DFT results

Task: estimate the DFT (r2SCAN) result for Cu2 F6 La1 [C2/m, no. 12].
Answer: total magnetic moment per atom 0.11 μ_B/atom

Task: estimate the r²SCAN+U result for Ga2AlCrO6 [R3].
Answer: total magnetic moment per atom 0.00 μ_B/atom

Task: estimate the DFT-LDA result for InSb2Te [P4/mmm].
Answer: total magnetic moment per atom 0.00 μ_B/atom

Task: estimate the r²SCAN+SOC result for Co1 Nb2 [I4/mmm, no. 139].
Answer: total magnetic moment per atom 0.42 μ_B/atom

Q: What does r²SCAN+U+rVV10 give for O6 Sc3 V1 [Ia-3, no. 206]?
A: The total magnetic moment per atom is 0.00 μ_B/atom.

Q: What does DFT-LDA give for In1 Mn2 N1 [P6_3/mmc, no. 194] (remark: not the ground state)?
A: The total magnetic moment per atom is 0.58 μ_B/atom.

Q: What does r²SCAN+U+rVV10 give for Cl6 Ni1 Rb1 Sc1 [P312, no. 149]?
A: The total magnetic moment per atom is 0.22 μ_B/atom.

Task: estimate the DFT (r2SCAN) result for Au1 C2 Sb1 Sc4 [P-6m2, no. 187].
Answer: total magnetic moment per atom 0.09 μ_B/atom

Task: estimate the DFT (r2SCAN) result for Si4 W3 [I4mm, no. 107].
Answer: total magnetic moment per atom 0.00 μ_B/atom

Task: estimate the DFT (r2SCAN) result for Al1 Ba3 N3 [P6_3/m, no. 176].
Answer: total magnetic moment per atom 0.00 μ_B/atom

Q: What does DFT (PBEsol) give for Ir2 Mn1 Ta1 [Pmmm, no. 47] (+1.5% equibiaxial strain in (001), other strain components zero) (remark: not the ground state)?
A: The total magnetic moment per atom is 0.00 μ_B/atom.

Task: estimate the r²SCAN+rVV10 result for La2 O2 Pb1 [I4/mmm, no. 139].
Answer: total magnetic moment per atom 0.00 μ_B/atom

Q: What does hybrid DFT (HSE06) give for F1 La1 Nb2 Ni1 O7 [P4/mmm, no. 123]?
A: The total magnetic moment per atom is 0.17 μ_B/atom.

Task: estimate the DFT (r2SCAN) result for Ce1 Co3 Pu4 [I4/mcm, no. 140] (remark: doubtful).
Answer: total magnetic moment per atom 2.64 μ_B/atom

Task: estimate the DFT (r2SCAN) result for Ag4ZnF7 [C2/m].
Answer: total magnetic moment per atom 0.08 μ_B/atom

Task: estimate the DFT (r2SCAN) result for U4Co7B6 [Im-3m].
Answer: total magnetic moment per atom 0.43 μ_B/atom